First-principles data

## wolframite-type MoMgO4
PET-OMat-S (machine-learned potential) results
volume of the unit cell: 134.7 Å³
number of formula units Z: 2

## Mg4Se3S (space group Pm-3m, no. 221)
DFT-PBE results
unit cell volume: 160.9 Å³
number of formula units Z: 1

## RbPt2Br5 (space group C2/c)
r2SCAN+rVV10 results
volume of the conventional unit cell: 939.2 Å³
number of atoms in the cell: 32

## EuCs4Si2Te6 (space group P-31m, no. 162)
DFT-PBE results
unit cell volume (Z = 1): 600.5 Å³
volume per atom: 46.19 Å³

## ZnTe (space group P63/mmc)
PET-OMat-S (machine-learned potential) results
unit cell volume: 96.82 Å³
number of atoms in the cell: 4
volume per atom: 24.20 Å³

## TiHfGe2 (space group R-3m, no. 166)
hybrid DFT (HSE06) results
cell volume V (hexagonal axes): 222.1 Å³
number of formula units Z: 3

## AlAuV4C2 (space group P-6m2, no. 187)
DFT-PBEsol results
unit cell volume: 95.27 Å³
number of formula units Z: 1

## L21 InMnNi2
DFT (r2SCAN) results
unit cell volume (16 atoms): 218.9 Å³

## VSbO5 (space group C2/c)
r2SCAN+rVV10 results
unit-cell volume (Z = 4): 395.4 Å³

## Mg2FeV4O20P4H2 (space group P-1, no. 2)
r2SCAN+U results
volume of the unit cell: 355.1 Å³
number of formula units Z: 1

## In5FeLa (space group P4/mmm, no. 123)
DFT (r2SCAN) results
unit cell volume (7 atoms): 170.9 Å³
volume per atom: 24.42 Å³

## Ga2Sn2Te5 (space group P-3m1, no. 164)
r2SCAN+rVV10 results
cell volume (9 atoms): 262.3 Å³

## SnHgAg2SeS3 (space group Cm, no. 8)
hybrid DFT (HSE06) results
cell volume V (16 atoms): 411.4 Å³

## ZrSeS2 (space group P21/m, no. 11)
HSE06+D3 results
volume of the conventional unit cell (Z = 2): 163.0 Å³

## ordered Ga0.25Al0.75As0.25Sb0.75 (space group P3m1, no. 156)
PET-OMat-S (machine-learned potential) results
volume of the unit cell: 229.5 Å³
number of atoms in the cell: 8
volume per atom: 28.68 Å³

## SrAgCO3F (space group P-6m2, no. 187)
SevenNet-l3i5 (machine-learned potential) results
unit cell volume (7 atoms): 109.6 Å³

## ReCoSi (space group P4/nmm)
DFT (r2SCAN) results
cell volume (6 atoms): 73.08 Å³
volume per atom: 12.18 Å³

## Sn2GeSiO8 (space group Cmm2, no. 35)
DFT-PBE results
conventional cell volume: 260.6 Å³
number of formula units Z: 2

## SrCaPb (space group Pnma)
DFT (r2SCAN) results
cell volume V: 427.9 Å³
number of atoms in the cell: 12

## Cs4ZnCl6 (space group Im-3m)
DFT-PBE results
cell volume V: 967.1 Å³
number of atoms in the cell: 22

## WScMg2S6 (space group R3, no. 146)
hybrid DFT (HSE06) results
volume of the unit cell (hexagonal axes): 589.4 Å³
number of formula units Z: 3

## Ni3Sn-type Ni3Zr
PW91 results
unit cell volume: 105.6 Å³
number of atoms in the cell: 8
volume per atom: 13.20 Å³

## CuNaO (space group P4/mmm, no. 123)
DFT-PBE results
unit cell volume (Z = 1): 44.66 Å³
volume per atom: 14.89 Å³

## Ga4InHgSe8 (space group P-42m, no. 111)
DFT-PBEsol results
unit cell volume: 360.3 Å³
number of atoms in the cell: 14

## La8Ru3Rh (space group Cm)
DFT (r2SCAN) results
cell volume: 848.2 Å³
number of atoms in the cell: 24

## ordered Cs0.5Rb1.5LiSb (space group Pm, no. 6)
DFT (r2SCAN) results
unit cell volume: 325.9 Å³
number of atoms in the cell: 8
volume per atom: 40.74 Å³

## Fe2Pt (space group Fm-3m, no. 225)
HSE12s results
unit cell volume: 210.3 Å³
number of formula units Z: 4

## PrTh5H3Se10 (space group P21/m)
DFT (r2SCAN) results
cell volume V (Z = 2): 883.5 Å³
volume per atom: 23.25 Å³

## Sn4CdTe5 (space group I4/m, no. 87)
PET-MAD-S 1.6 (machine-learned potential) results
unit-cell volume (Z = 2): 632.1 Å³
volume per atom: 31.60 Å³

## HgCdSSe (space group Pmm2, no. 25)
DFT-PBE results
unit cell volume: 113.0 Å³
number of formula units Z: 1
volume per atom: 28.25 Å³

## K6HBr3Cl2 (space group C2/m, no. 12)
r2SCAN+rVV10 results
unit cell volume (Z = 2): 756.7 Å³
volume per atom: 31.53 Å³

## Sc3Se3S (space group Cm, no. 8)
r2SCAN+rVV10 results
cell volume: 304.6 Å³
number of atoms in the cell: 14